First-principles data

We ran r2SCAN on tetragonal NiV7 (I4/mmm) and found that its net magnetization is 0.00 μB per atom.

We ran r2SCAN on Li2CuRhF8 (Cmmm) and found that its net magnetization is 0.17 μB per atom.